Calculated properties

- Co7Pt6 [R-3m], (10-17) surface: r2SCAN E$_{vac}$ − E$_{F}$ 4.92 eV
- rhombohedral IrTe$_{6}$Br$_{3}$ [R$\bar{3}$c]: r²SCAN shifted to the HSE06 gap with spin–orbit coupling theoretical E$_{onset}$ − E$_{g}$ 0.26 eV, threshold energy for direct absorption of 10 per micrometer 2.00 eV, optical absorption coefficient for vertical transitions at a wavelength of 589 nm 17 per μm, ideal solar cell efficiency η (thickness L = 0.5 μm, direct absorption) 23.8 %
- PrH$_{2}$(110) [Fm$\bar{3}$m]/La$_{2}$Hf$_{2}$O$_{7}$(110) [Fd$\bar{3}$m] interface: r²SCAN+rVV10 minimum interfacial distance 2.09 angstrom, interface dipole potential -0.37 eV
- ZnGaCl4 [P-1]: HSE06 theoretical direct band gap 4.38 eV, theoretical SOC-corrected band gap 4.24 eV
- hexagonal BaGaAsO [P6$_{3}$mc]: r2SCAN average Ba vibrational frequency ω$_{av}$ 99 cm^-1, average Ga vibrational frequency ω$_{av}$ 178 cm^-1, average As vibrational frequency ω$_{av}$ 154 cm^-1, average O vibrational frequency ω$_{av}$ 372 cm^-1
- 2H-WSe2 [P63/mmc], interstitial F: DD-RSH-CAM charge-state transition level (0/-) referenced to the VBM 0.09 eV, charge-state transition level (0/-) under the CBM 1.43 eV
- monoclinic B$_{4}$C (boron carbide) [Cm]: rev-vdW-DF2 theoretical band gap E$_{g}$ 2.90 eV [measured: B4C (icosahedral, R-3m): band gap 2.0 eV]
- monoclinic BaAs$_{2}$ [Pc]: r²SCAN with spin–orbit coupling (remark: The undoped crystal's own electrons and holes change the coefficient by 10 μV/K or more up to 10¹⁹ per cm³ at 600 K and up to 10²⁰ at 900 K, and the second set's often at heavier doping and lower temperature too. Those values, of which some even have their sign reversed, hang on the gap, and on giving electrons and holes the same relaxation time. r2SCAN usually makes a gap too narrow. HSE06 gives these bands a gap of 0.82 eV) thermoelectric power of the undoped crystal along its least conducting principal axis at 300 K -430 μV K⁻¹, thermoelectric power of the undoped crystal along its least conducting principal axis at 600 K -218 μV K⁻¹, thermoelectric power of the undoped crystal along its least conducting principal axis at 900 K -123 μV K⁻¹
- orthorhombic ordered AgGe$_{0.5}$Si$_{0.5}$Te$_{2}$ [Fmm2]: r²SCAN+rVV10 elastic modulus c$_{44}$ 10.3 GPa, elastic modulus c$_{55}$ 16.9 GPa, elastic modulus c$_{66}$ 9.8 GPa
- tetragonal Zr$_{2}$MoSi$_{2}$ [P4/mbm]: PET-OMAD-S (machine-learned potential) single-crystal elastic constant C44 116.5 GPa, Poisson's ratio (Hill) 0.246, longitudinal wave velocity of the polycrystalline aggregate 6.529 km/s, v$_{t}$ (polycrystal) 3.787 km/s, θ$_{D}$ from the mean sound velocity 489.5 K
- orthorhombic BaPb(SO$_{4}$)$_{2}$ [Pmc2$_{1}$]: r2SCAN E above hull 5 meV/atom, cohesive energy (E$_{coh}$) 4.81 eV/atom, density ρ 5.37 g/cm^3, formation energy per atom including spin-orbit coupling -1.982 eV/atom
- orthorhombic TiNb$_{5}$Rh$_{4}$Cu$_{4}$Al$_{2}$ [Fmm2]: r2SCAN average distance between Nb and its 4 nearest neighbours 2.649 angstrom
- monoclinic MnSnSe$_{4}$ [P2/m]: r²SCAN+rVV10 root-mean-square displacement of manganese atoms along a at 298 K 0.085 angstrom, r.m.s. amplitude of vibration of manganese parallel to the b axis at 298 K 0.089 angstrom, root-mean-square displacement of manganese along the c axis at 298 K 0.127 angstrom, root-mean-square displacement of tin atoms along a at 298 K 0.090 angstrom, r.m.s. amplitude of vibration of tin parallel to the b axis at 298 K 0.087 angstrom, root-mean-square displacement of tin along the c axis at 298 K 0.150 angstrom
- monoclinic TaNb$_{5}$C$_{3}$Te$_{6}$ [Cm]: r2SCAN (remark: doubtful: it includes the strain energy of another functional's geometry) E$_{f}$ -0.60 eV/atom
- Be2ReO(OH)N2 [Pmn21]: r²SCAN+rVV10 atomic volume 7.8 Å³/atom
- orthorhombic Cu$_{3}$P$_{4}$S$_{3}$Br$_{3}$ [Pnma], Cu vacancy ($\mathrm{V_{Cu}}$), crystallographic site 8d, x/a = 0.18, y/b = 0.02, z/c = 0.47: r²SCAN with HSE06 band edges (remark: further charges may be stable) number of unpaired spins in charge state 0 1, number of unpaired spins in charge state -1 0.00